Computed values

tetragonal intermetallic NiCuZn2 (space group P4/mmm)
functional: r2SCAN
spectral width of the indefinite-permittivity range: 0.00 eV
absorptive part ε2 of the interband dielectric function averaged from 800 to 2500 nm: 22

rhombohedral Zn3Y2O6 (zinc yttrium oxide) (space group R3m)
functional: r2SCAN
average volume per atom: 13.7 Å³/atom

monoclinic Sc2Ru3Si4 (scandium ruthenium silicide) (space group C2/c)
functional: r2SCAN
reflectance at a wavelength of 450 nm: 48 %
reflectance at a wavelength of 550 nm: 50 %
reflectance at a wavelength of 633 nm: 50 %
reflectance at a wavelength of 650 nm: 49 %

tetragonal CoNa5O2S (space group P4/mmm)
functional: r2SCAN
net spin moment: 0.00 μ_B/atom

ferroelectric orthorhombic hafnium oxide, interstitial potassium atom
functional: r2SCAN with HSE06 band edges
remark: further charges may be stable
emission FWHM at 300 K for hole capture in charge state 0: 0.69 eV

α-gallium nitride, gallium on the nitrogen site
functional: HSE06
remark: further charges may be stable
transition level ε(4+/3+) measured from the VBM: 1.16 eV
transition level ε(4+/3+) measured down from the CBM: 2.03 eV
transition level ε(3+/2+) measured from the VBM: 1.26 eV
transition level ε(3+/2+) measured down from the CBM: 1.93 eV
transition level ε(2+/1+) measured from the VBM: 1.33 eV
transition level ε(2+/1+) measured down from the CBM: 1.87 eV

monoclinic silicon phosphide (SiP) (space group C2/m)
functional: r2SCAN+rVV10 and r2SCAN
vibrational frequency with the highest IR intensity: 470 cm⁻¹
IR intensity of the most intense mode: 192 km/mol
summed IR intensity ΣI_IR: 389 km/mol
maximum polar-mode LO frequency ωLO: 547 cm⁻¹

trigonal Ag2InGaO4 (silver indium gallium oxide) (space group P-3m1), silver on the indium site
functional: r2SCAN with HSE06 band edges
transition level ε(2+/1+) measured from the VBM: 0.33 eV
transition level ε(2+/1+) measured down from the CBM: 1.42 eV
transition level ε(1+/0) measured from the VBM: 0.64 eV
transition level ε(1+/0) measured down from the CBM: 1.11 eV
transition level ε(0/1-) measured from the VBM: 1.53 eV
transition level ε(0/1-) measured down from the CBM: 0.22 eV

cubic intermetallic BaSrAgBi (space group F-43m)
functional: AM05
min. optical phonon freq. at Γ (imag. as negative): 52.11 cm⁻¹

V6C3N2 (space group C2/m), on the lattice of Ti6C3N2
functional: AM05
DOS within ~0.4 eV of EF: 0.708 states/eV per atom

La2N2Te (space group C2/c)
functional: r2SCAN+SOC
valence-band spin-splitting energy: 0.00 meV
VB spin-splitting coefficient α: 0.00 eV Å
conduction band spin-splitting energy: 0.00 meV
spin-splitting parameter α of the conduction band: 0.00 eV Å

NaAuTe (space group P63/mmc), (11-24) surface
functional: r2SCAN+rVV10
VBM depth below vacuum: 4.75 eV

Al9Si2O16(BO3) (space group Cm)
functional: r2SCAN
remark: signs depend on the cell's orientation
e11 coefficient: -0.53 C/m²
e12 coefficient: 0.19 C/m²
e13 coefficient: -0.12 C/m²
e15 coefficient: -0.25 C/m²
e24 coefficient: -0.06 C/m²
e26 coefficient: -0.02 C/m²

orthorhombic Ca7SiN6 (space group Pbcn)
functional: r2SCAN
average electron effective mass: 0.48 m_0

trigonal PbPoMnO6 (space group P312), neutral oxygen monovacancy, 27-atom cell, μi = μi(pure element)
functional: r2SCAN
formation enthalpy: 1.25 eV

Ag2Se (space group P212121)
functional: r2SCAN
imaginary part of the interband dielectric function at 3 eV: 14
imaginary part of the interband dielectric function at 5 eV: 8.6

BN (space group P-6m2)
functional: r2SCAN+rVV10 and r2SCAN
remark: signs depend on the cell's orientation
e22 coefficient: 0.35 C/m²

orthorhombic DyMoB4 (dysprosium molybdenum boride) (space group Pbam), 600 K
functional: r2SCAN
cubic anharmonic force as a percentage of the harmonic force at classical thermal displacements: 16
4ph percentage of the scattering rate of heat-carrying modes: 3
percentage of κ_lat carried by phonon coherences: 3

tetragonal zirconium silicate (ZrSiO4) (space group I41/amd), fluorine replacing oxygen
functional: PBE0
metastable transition level ε(1+/0) measured from the VBM: 6.17 eV

orthorhombic Al2Sn2O5 (aluminum tin oxide) (space group Ccc2)
functional: r2SCAN+rVV10
formation energy: -2.39 eV per atom

tetragonal MnNi6As (manganese nickel arsenide) (space group P4/mmm)
functional: r2SCAN
electron occupation of the 4p subshell per arsenic atom: 3.8
barycentre of the filled part of the As 4p band referenced to the Fermi energy: -5.72 eV

monoclinic Zr2InS4 (zirconium indium sulfide) (space group P2/m)
functional: PBEsol
formation energy: -1.38 eV per atom

Ca5Nb4O15 (space group P-3m1), (0001) surface, ending in Ca over 3 O, from the bulk band edges
functional: r2SCAN
VBM depth below vacuum: 6.29 eV

tetragonal intermetallic MnPd14In (space group P4/mmm)
functional: r2SCAN
electron occupation of the 5p subshell per indium atom: 2.0
barycentre of the filled part of the In 5p band referenced to the Fermi energy: -3.80 eV

orthorhombic PdP2O6 (space group Pmna)
functional: r2SCAN
dν/dP of the highest-wavenumber mode: 1.4 cm-1/GPa
mode Grüneisen parameter of the highest-frequency phonon: 0.03
minimum mode Grüneisen parameter for frequencies at or above 50 cm-1: -0.11
bulk modulus: 28 GPa

LaY3Hf4O14 (space group R-3m)
functional: HSE06
average volume per atom: 13.2 Å³/atom

orthorhombic Sr3Si5 (strontium silicide) (space group Cmcm)
functional: r2SCAN
44 component of the elastic stiffness tensor in Voigt notation: 30.5 GPa
55 component of the elastic stiffness tensor in Voigt notation: 35.9 GPa
66 component of the elastic stiffness tensor in Voigt notation: 31.3 GPa

tetragonal CdLaAsO (space group P4/nmm)
functional: r2SCAN
ΔE_hull: 0.0 meV atom⁻¹
cohesive energy (E_coh): 4.70 eV per atom
mass density: 6.83 g/cc

quartz-type boron phosphate, electrons
functional: HSE06+SOC
Seebeck coefficient S at T = 300 K and doping concentration 1e+18 cm⁻³: -415 μV K⁻¹
Seebeck coefficient S at T = 300 K and doping concentration 1e+19 cm⁻³: -223 μV K⁻¹
Seebeck coefficient S at T = 300 K and doping concentration 1e+20 cm⁻³: -74 μV K⁻¹

trigonal BaZrWO6 (barium zirconium tungsten oxide) (space group P-31c), electrons
functional: HSE06+SOC
Seebeck coefficient S at T = 900 K and doping concentration 1e+18 cm⁻³: -817 μV K⁻¹
Seebeck coefficient S at T = 900 K and doping concentration 1e+19 cm⁻³: -619 μV K⁻¹
Seebeck coefficient S at T = 900 K and doping concentration 1e+20 cm⁻³: -420 μV K⁻¹
Seebeck coefficient S at T = 900 K and doping concentration 1e+21 cm⁻³: -222 μV K⁻¹

rhombohedral CaSnTe2 (calcium tin telluride) (space group R-3m)
functional: PBEsol
remark: doubtful
one-third of the trace of the high-frequency dielectric tensor: 12.53
static refractive index n(0) averaged over directions: 3.540

orthorhombic intermetallic Y3ScZn (space group Cmcm)
functional: r2SCAN
K0: 50 GPa